Calculated properties

cuprite copper(I) oxide by rigid-ion Morse (force field) → unit cell volume (Z = 2) 77.87 Å³
CoNiCu in Imm2, No. 44 by DFT (PBEsol) → unit cell volume 64.16 Å³, number of atoms in the cell 6
antiperovskite Cr3GaN in Pm-3m by LAK (remark: doubtful: a missing or small moment may come from starting with too little spin, or none) → unit cell volume (Z = 1) 56.79 Å³, volume per atom 11.36 Å³
Ti2Al3Co3 in R-3m, No. 166 by r2SCAN meta-GGA → unit cell volume (hexagonal axes, Z = 6) 630.4 Å³
D019 titanium trialuminide by r2SCAN meta-GGA → unit cell volume (Z = 2) 124.8 Å³
FePd12Sn3 in P4/mmm, No. 123 by r2SCAN meta-GGA → unit cell volume 249.9 Å³, number of atoms in the cell 16
Ba2Fe4OS5 in P2_1, No. 4 by r2SCAN meta-GGA → unit cell volume (24 atoms) 535.2 Å³
Ir2TiGa in Fm-3m, No. 225 by TM → unit cell volume 228.9 Å³, number of formula units Z 4
LuCd2Sn in P4/mmm, No. 123 by r²SCAN+rVV10 → unit cell volume (Z = 1) 89.56 Å³
CsYMnSe3 in Cmcm, No. 63 by r²SCAN+rVV10 → unit cell volume 724.3 Å³, number of atoms in the cell 24
LaSbSe in P4/nmm by r²SCAN+rVV10 → unit cell volume 167.5 Å³, number of formula units Z 2, volume per atom 27.91 Å³
HfZr2WN4 in P2/m, No. 10 by r2SCAN meta-GGA → unit cell volume (8 atoms) 91.11 Å³, volume per atom 11.39 Å³